DFT results

C16H14IN3Te2 (P1) by PBEsol+D3(BJ) (remark: doubtful: it includes the strain energy of another functional's geometry) → formation energy 0.1 eV/atom